Simulation summary

r2SCAN+rVV10 predicts that amorphous As11Ge11Se78 (remark: a learned potential made the glass; this method failed its lab check; its conductivities tend to be low) has a κAF(100 K) of 0.119 W/mK, a κAF(150 K) of 0.125 W/mK, a κAF(200 K) of 0.128 W/mK, a κAF(250 K) of 0.130 W/mK, a κAF(400 K) of 0.132 W/mK and a κAF(500 K) of 0.132 W/mK.
r2SCAN+rVV10 predicts that a-Zr0.57Mg0.43O1.57 (remark: a learned potential made the glass; this method failed its lab check; its conductivities tend to be low) has a κAF(600 K) of 1.23 W/mK.